With r2SCAN, we obtain for Pt₂Au₇ (space group P6̄2m) a N(EF) with SOC of 0.40 per eV per atom.

Calculations on ZnFeGaO₄ (space group Imma) (at T = 300 K) with r²SCAN+U yield an intragranular κ_lat along the a axis (grain size 100 nm) of 8.8 W/m·K, a grain-interior phonon thermal conductivity parallel to b at 100 nm grain size of 8.6 W/m·K and a c-axis lattice thermal conductivity of a single 100 nm grain of 8.5 W/m·K.